Free holes in Li₂PtO₃ (lithium platinate) (C2/m) was studied in r2SCAN with spin–orbit coupling (remark: The holes are so heavy that they may hop rather than move in bands, which the calculation assumes), where its Seebeck coefficient α for a doping density of 1e+18/cm³ at 900 K equals 861 μV/K, its Seebeck coefficient α for a doping density of 1e+19/cm³ at 900 K equals 662 μV/K, its Seebeck coefficient α for a doping density of 1e+20/cm³ at 900 K equals 464 μV/K and its Seebeck coefficient α for a doping density of 1e+21/cm³ at 900 K equals 264 μV/K.
ScTaNi₂Pt₄ (Pmm2) was studied in DFT (r2SCAN), where its elastic stiffness C11 equals 345 GPa, its elastic stiffness C12 equals 136 GPa, its elastic stiffness C13 equals 171 GPa, its elastic stiffness C22 equals 393 GPa, its elastic stiffness C23 equals 146 GPa and its elastic stiffness C33 equals 323 GPa.
Within r2SCAN+rVV10, Sr₂UP₃ (C2/m) is found to have a modulus of the U atomic spin moment with SO coupling of 1.36 μB.
Within r2SCAN+rVV10, Pm-3m Pd3Sn(111) on I41/amd Sn(100) is found to have an interfacial work of separation of 1.99 J/m^2, a shortest interatomic distance across the interface of 2.70 Å and a contact potential difference Φ(Pd₃Sn) − Φ(Sn) of 0.63 eV.
Ag₄Al₃ (R3) was studied in DFT (r2SCAN), where its N(E) within ~0.4 eV of EF equals 0.288 states/eV per atom.
CuAgAl2C2O2Cl8 (P1) (-1.5% uniaxial strain along [010]) was studied in rev-vdW-DF2, where its calculated smallest valence-to-conduction band gap at the same k-point equals 3.596 eV.
Within r2SCAN with HSE06 band edges, substitutional Mg on the Dy site in Dy₂OS₂ (Pnma) (site 4c at 0.16 0.25 0.76, in the growth that favours it most) (remark: further charges may be stable) is found to have a defect formation energy at the valence band maximum (q = 0) of 1.37 eV and a defect formation energy at the valence band maximum (q = -1) of 1.85 eV.
non-crystalline antimony-tellurium (31 at.% Sb and 69 at.% Te) was studied in r2SCAN+rVV10 (remark: a learned potential made the glass; its conductivities tend to be high), where its κ_min (Cahill-Pohl, 300 K) equals 0.23 W/mK, its Cahill minimum lattice thermal conductivity κ_min at high temperature equals 0.23 W/mK, its longitudinal sound velocity equals 2.19 km/s and its transverse sound velocity equals 1.16 km/s.
Within r2SCAN+rVV10, C₇H₇NS₄W (P1̄) is found to have an E_hull of 172 meV per atom, a cohesion energy of 4.92 eV atom⁻¹, a crystallographic density Dx of 2.71 g/cm3 and a SOC-corrected formation energy of -0.121 eV atom⁻¹.
Within r2SCAN+U, ZrV₃O₉ (C2) is found to have a cell volume per atom of 14 Å3/atom.
DyTiSi (P4/nmm) was studied in DFT (r2SCAN), where its ΔHf equals -0.7 eV atom⁻¹.
TiRuS3 (P-31c) was studied in r2SCAN+rVV10, where its ΔHf equals -1.1 eV atom⁻¹.
Within DFT (r2SCAN), YCo₃P₂ (C2/m) is found to have a shortest Co–P distance of 2.14 Å and a shortest Y–P distance of 2.80 Å.
Within optB86b-vdW, cubic CoSe2 (Pa-3) is found to have a net magnetic moment μ of 0.0 μB/atom.
Within DFT-PBEsol, Cl substituting for O (site 2 of 6) in Ca4LaB3O10 (Cm) (1 in 20) is found to have a calculated width of the largest electronic gap close to EF of 2.406 eV and a calculated energy gap between occupied and unoccupied states of 0.886 eV.
Within DFT (LDA), Pb₃Ge₄ (R3̄m) is found to have a calculated VBM–CBM gap of 0.0 eV.